Calculated properties

| compound | space group | theory | bulk resistivity times mean free path along the axis where the product is largest [×10⁻¹⁶ Ω m²] |
|---|---|---|---|
| CaHfSe3 | P63/mmc | r2SCAN+rVV10 | 436 |